First-principles data

crystal, space group, method, unit cell volume (Z = 2) [Å³]
monoclinic ZnNiF6, P21/c, r2SCAN+rVV10, 177.3